DFT results

Within r2SCAN+rVV10, C₁₁H₁₈Cl₂N₄OZn in P-1, #2 is found to have an electron density of states mass of 6.4 m_e, an effective density of conduction states at 300 K of 4.1e+20 per cm³, a distance to the next conduction band of 0.01 eV, a hole mass of 18 m_e, a hole density of states mass of 10 m_e and an effective density of valence states at 300 K of 7.9e+20 per cm³. SnV₂(PO₄)₃ in C2, #5 was studied in r2SCAN+U, where its electron density of states mass equals 7.7 m_e, its effective density of conduction states at 300 K equals 5.4e+20 per cm³, its distance to the next conduction band of its spin equals 0.00 eV, its distance to the conduction bottom of the other spin equals 0.90 eV, its hole mass equals 45 m_e and its hole density of states mass equals 10 m_e.